Computed values

Ba2IrPtBr in P-6m2
functional: r2SCAN+rVV10
computed energy gap: 0.00 eV